Calculated properties

At the r2SCAN+rVV10 level, C$_{9}$H$_{13}$NO$_{2}$S in #4 shows a m* of holes at 3° from the a-axis of 10 m₀, a b-axis hole effective mass of 11 m₀ and a hole effective mass at 3° from the normal to the ab plane of 34 m₀.